formula  symmetry  system  theory  remark  result
Pnma HfSi(001) on I-42d SiO2(110)  -  -  r2SCAN+rVV10 with HSE06 band edges  this method failed a lab check: a barrier's change between two metals on one substrate  electron barrier 3.10 eV; hole barrier 4.73 eV
orthorhombic WNb  Cmm2, #35  -  r²SCAN  -  phonon-limited resistivity at 300 K 8.3 μΩ cm
orthorhombic Zn$_{8}$IrNi$_{2}$  Cmmm, #65  -  r²SCAN  -  states at Fermi level with spin-orbit coupling 0.40 per eV per atom; cohesive energy with spin-orbit coupling 2.64 eV/atom
cubic Al$_{2}$RuCo  Fm-3m, #225  -  r²SCAN  -  log moment slope with log volume 10.4; hydrostatic bulk modulus 184 GPa
triclinic C$_{2}$H$_{4}$CuN$_{8}$O$_{2}$  P-1, #2  (010) surface, NH termination above N  r2SCAN+rVV10  -  outer atoms move out from slab middle (H) 0.04 Å; outer atoms move out from slab middle (N) -0.15 Å
orthorhombic AlCuMg  Imma, #74  -  PET-OMAD-S (machine-learned potential)  -  formation energy -0.19 eV per atom
Bi3Al3W2Se13  P312  -  HSE06+D3  -  magnetic moment 0.00 μB per atom
orthorhombic FeMoWB$_{2}$  Imm2, #44  -  r2SCAN with spin–orbit coupling  -  orbital moments (spins along a, W) -0.007 μB; orbital moments (spins along a, Mo) -0.005 μB; orbital moments (spins along a, Fe) 0.105 μB
monoclinic In$_{2}$Cu$_{2}$SeS$_{3}$  C2, #5  Cu vacancy  DD-RSH-CAM  -  transition level above valence band (0/-1) 0.05 eV; transition level below conduction band (0/-1) 1.45 eV
orthorhombic TaZr$_{3}$Si$_{2}$  Fmm2, #42  W-on-Ta substitution, 1 of 6 replaced  PET-OMat-S (machine-learned potential)  -  substitution energy 0.73 eV
SnGeSiO6  P312  (11-20) surface, 9.6 Å film  GGA-PBEsol  -  surface electron affinity 6.22 eV
orthorhombic ordered In$_{0.5}$Al$_{0.5}$P  Pmm2, #25  neutral Cu interstitial defect, relative to the pure elements, supercell of 24 atoms  GGA-PBEsol  -  formation energy 1.54 eV
beta-Sr$_{2}$GeN$_{2}$  -  holes  HSE06 with spin–orbit coupling  -  Seebeck coefficient at 900 K (doping 1e+18 per cm³) -14 μV/K; Seebeck coefficient at 900 K (doping 1e+19 per cm³) -7 μV/K; Seebeck coefficient at 900 K (doping 1e+20 per cm³) 51 μV/K; Seebeck coefficient at 900 K (doping 1e+21 per cm³) 55 μV/K
orthorhombic PuMgCsSe$_{3}$  Cmcm, #63  -  r2SCAN+rVV10  -  energy above hull 13 meV/atom; cohesive energy 4.10 eV/atom; density 5.50 g/cm³; formation energy with spin-orbit coupling -1.680 eV/atom
C54 TiSi$_{2}$  -  -1.2% (001) biaxial strain  HSE  -  density of states within about 0.2 eV of the Fermi level 0.287 states/eV per atom; energy relative to the unstrained cell 4.309 meV/atom; mean in-plane stress, positive in tension -4.340 GPa
hexagonal NiZr$_{2}$P$_{2}$  P6$_{3}$/mmc, #194  electrons  r2SCAN with spin–orbit coupling  The undoped crystal's own electrons and holes change the coefficient by 10 μV/K or more up to 10²¹ per cm³ at 300 K, up to 10²¹ at 600 K and up to 10²¹ at 900 K, and the second set's often at heavier doping and lower temperature too. Those values hang on the overlap, and on giving electrons and holes the same relaxation time. r2SCAN can close a real gap. HSE06 gives these bands no gap  Seebeck coefficient at 900 K (doping 1e+18 per cm³) -29 μV/K; Seebeck coefficient at 900 K (doping 1e+19 per cm³) -30 μV/K; Seebeck coefficient at 900 K (doping 1e+20 per cm³) -31 μV/K; Seebeck coefficient at 900 K (doping 1e+21 per cm³) -43 μV/K
Pr(0001) [P6$_{3}$/mmc]/CdSe(11-20) [P6$_{3}$mc]  -  -  r2SCAN+rVV10 with HSE06 band edges  this method failed a lab check: a barrier's change between two metals on one substrate; 4f levels left out  electron barrier -0.30 eV; hole barrier 1.76 eV
Y6GeSe3S2  C2/m  -  r²SCAN  -  volume 23.4 Å³ per atom
rhombohedral Pb$_{3}$MgSe$_{3}$Te  R3m, #160  -  GFN1-xTB (tight binding)  -  bulk modulus 48 GPa
orthorhombic Ta$_{5}$Si$_{3}$  Fmmm, #69  Bi-on-Si substitution (9-fold site), 1 of 12 replaced  HSE  -  substitution energy 5.24 eV
orthorhombic ErSCl  Pmmn, #59  at a temperature of 600 K  r2SCAN+rVV10  -  lattice thermal conductivity (a) 3.5 W/(m K); lattice thermal conductivity (b) 3.2 W/(m K); lattice thermal conductivity (c) 0.46 W/(m K)
tetragonal RuNi$_{3}$Y$_{2}$P$_{4}$  P-4m2, #115  -  r²SCAN  -  formation energy -1.04 eV per atom
CdInSbSe  R3m  (11-20) surface, 13.4 Å film  GGA-PBEsol  -  surface electron affinity 4.22 eV
(ZrO$_{2}$)$_{0.54}$(HfO$_{2}$)$_{0.46}$ glass  -  -  r2SCAN+rVV10  a learned potential made the glass  harmonic heat capacity (100 K) 0.139 J/(g K); harmonic heat capacity (150 K) 0.214 J/(g K); harmonic heat capacity (200 K) 0.272 J/(g K); harmonic heat capacity (250 K) 0.316 J/(g K); harmonic heat capacity (300 K) 0.347 J/(g K); harmonic heat capacity (400 K) 0.387 J/(g K)